Computed values

When CoMg7Ge6O21 (#1) (dopants on mutually distant sites) is calculated with DFT (r2SCAN), the interaction energy of the pair (negative for attraction) is -0.015 eV.